crystal & symmetry & system & theory & remark & result \\
\hline
MgMnBi$_{2}$S$_{4}$Cl$_{2}$ & C2/m & neutral V$_\text{S}$ (4-fold site), 30-atom cell, μ$_{i}$ = μ$_{i}$(pure element) & r2SCAN & not the ground state & formation energy 2.3 eV \\
BaAu$_{2}$GaGe & P4/nmm & - & r2SCAN & - & rigidity modulus 29.5 GPa; Young modulus 77.9 GPa; Poisson's ratio 0.32; D$_{calc}$ 9.86 g/cm^3; K 72.6 GPa; universal anisotropic index 0.59 \\
KBaMnO4 & Pnma & - & r2SCAN+U & - & width of the fully spin-polarized energy window below the VBM 1.26 eV; fully spin-polarised energy range at the bottom of the conduction band 0.78 eV \\
Sn$_{x}$Nb$_{1-x}$Se$_{2}$ (x = 0.952) & P$\bar{3}$m1 & random alloy & r2SCAN+rVV10 & - & average sphere-integrated spin moment magnitude per Nb atom 0.42 μB \\